Computed values

## Hf2Zr3Co2 (C2/m)
DFT-r2SCAN results
C44: 31.3 GPa
C55: 22.4 GPa
C66: 61.1 GPa
C15: 1.7 GPa
C25: 9.9 GPa
C35: 2.3 GPa

## In3AsSe3 (Cm)
r²SCAN+rVV10 results
C46: 4.5 GPa

## CuLuPbSe3 (Cmcm, no. 63)
DFT-r2SCAN results
remark: elastically unstable
C44: -2.8 GPa
C55: 29.4 GPa
C66: 38.7 GPa

## Cu2Ba3Cs2Sb2S10 (C2/m, no. 12)
r²SCAN+rVV10 results
C46: -2.8 GPa

## C4H10Hg2O6P2 (P21/c, no. 14)
r²SCAN+rVV10 results
C44: 13.9 GPa
C55: 28.4 GPa
C66: 3.4 GPa
C15: 12.4 GPa
C25: 20.4 GPa
C35: 17.9 GPa

## W2Nb3Ta3 (Pmmm, no. 47)
DFT-r2SCAN results
C44: 44.2 GPa
C55: 42.9 GPa
C66: 72.2 GPa

## BaYAgTe2S (Cmcm)
r²SCAN+rVV10 results
C44: 29.8 GPa
C55: 26.0 GPa
C66: 33.1 GPa

## MoW2Nb8 (C2/m, no. 12)
DFT-r2SCAN results
C44: 45.5 GPa
C55: 72.6 GPa
C66: 51.5 GPa
C15: 6.1 GPa
C25: -21.0 GPa
C35: 11.3 GPa

## LaAs2P3 (P21/m, no. 11)
DFT-r2SCAN results
C44: 22.3 GPa
C55: 29.8 GPa
C66: 34.1 GPa
C15: -29.7 GPa
C25: -11.3 GPa
C35: -23.4 GPa

## K8(H6TeO6)(P8O24)·2H2O (P-1)
DFT-r2SCAN results
C44: 17.6 GPa
C55: 11.4 GPa
C66: 6.7 GPa
C14: 1.9 GPa
C15: -1.7 GPa
C16: -4.2 GPa

## PrSbO4 (P21/c)
DFT-r2SCAN results
C44: 111 GPa
C55: 54.8 GPa
C66: 3.9 GPa
C15: 1.9 GPa
C25: 7.2 GPa
C35: -7.1 GPa

## Zn3TeS2 (Cc, no. 9)
DFT-r2SCAN results
C46: -11.5 GPa

## Ir2Mg3Ca4 (C2/m, no. 12)
DFT-r2SCAN results
C11: 64.1 GPa
C12: 31.1 GPa
C13: 15.5 GPa
C22: 76.8 GPa
C23: 25.7 GPa
C33: 50.2 GPa

## C4H16Br3CeO4 (P-1, no. 2)
r²SCAN+rVV10 results
C44: 6.7 GPa
C55: 7.2 GPa
C66: 7.1 GPa
C14: 1.5 GPa
C15: -4.2 GPa
C16: 1.7 GPa

## W3Nd2O12 (C2/c, no. 15)
DFT-r2SCAN results
C46: -4.2 GPa

## AuPdY (I4mm, no. 107)
DFT-r2SCAN results
C11: 135 GPa
C12: 89.8 GPa
C13: 84.5 GPa
C33: 196 GPa
C44: 29.5 GPa
C66: 63.7 GPa

## MoGa5 (R-3c)
DFT-r2SCAN results
C11: 164 GPa
C12: 44.0 GPa
C13: 91.2 GPa
C33: 260 GPa
C44: 67.6 GPa
C14: -13.5 GPa

## InPtMg2 (P63/mmc, no. 194)
DFT-r2SCAN results
C11: 157 GPa
C12: 101 GPa
C13: 41.0 GPa
C33: 139 GPa
C44: 31.5 GPa

## AgLaBaTe3 (P21/m, no. 11)
r²SCAN+rVV10 results
C46: -0.8 GPa

## C4H10ClNO3 (P21, no. 4)
r²SCAN+rVV10 results
C46: 1.0 GPa

## Cr2SiO4 (Fddd, no. 70)
r²SCAN+U results
C44: 34.0 GPa
C55: 95.1 GPa
C66: 60.0 GPa

## VSrHTeO6 (P21/c, no. 14)
DFT-r2SCAN results
C11: 89.0 GPa
C12: 28.3 GPa
C13: 27.0 GPa
C22: 128 GPa
C23: 36.4 GPa
C33: 55.6 GPa

## ZnMnO2 (Pna21)
r²SCAN+U and HSE06 results
C11: 173 GPa
C12: 116 GPa
C13: 106 GPa
C22: 180 GPa
C23: 112 GPa
C33: 188 GPa

## La4Pd3Au5 (Pm)
DFT-r2SCAN results
C11: 105 GPa
C12: 76.6 GPa
C13: 56.6 GPa
C22: 98.9 GPa
C23: 79.1 GPa
C33: 138 GPa